crystal & space group & theory & volume of the unit cell [Å³] & number of formula units Z \\
\hline
Sn3Hg3Se2Te4 & Cm, No. 8 & PET-OMAD-S (machine-learned potential) & 654.1 & 2 \\